According to HSE06+D3, AgHg2AlTe4 [Pmn21, no. 31] has a net magnetic moment μ of 0.00 Bohr magnetons per atom.
According to r2SCAN+rVV10 with HSE06 band edges, TiAl(101) on AlF3(10−10) (rhombohedral trifluoride structure) has an electron injection barrier of 2.95 eV.
At the r2SCAN shifted to the HSE06 gap + SOC level, KTlIn2Te4 [I422, no. 97] shows a calculated absorption threshold measured from the band-gap energy of 0.17 eV, an optical absorption edge at 10 μm⁻¹ (direct transitions only) of 2.28 eV, a direct contribution to the absorption coefficient at 589 nm of 3.9 per μm and a limiting efficiency of a 0.5-micrometre-thick solar cell based on the direct absorption spectrum of 23.7 %.
At the DFT (r2SCAN) level, LaPtGe [Imm2, no. 44] shows a dip position in the reflection spectrum of 570 nm and a reflectance R(λ_dip) of 44 %.